DFT results

a-SiO₂/largely crystalline HfO₂ with a layer of TmO_x at an areal cation density of 10.9×10¹⁴/cm²; DFT (r2SCAN) (remark: a learned potential made the glass; this method failed its lab check); V_th shift -0.392 V; added thickness 3.754 Å; ΔE per cation vs. crystalline oxide 0.175 eV
BO_x-inserted amorphous SiO₂/HfO₂; DFT (r2SCAN) (remark: a learned potential made the glass); V_th shift -0.070 V; added thickness 2.22 Å; ΔE per cation vs. crystalline oxide 0.133 eV
amorphous SiO2/largely crystalline HfO2 with an oxide layer of 50% Ac and 50% Zr; DFT (r2SCAN) (remark: a learned potential made the glass); V_th shift -0.488 V; added thickness 2.978 Å; ΔE per cation vs. crystalline oxide -0.223 eV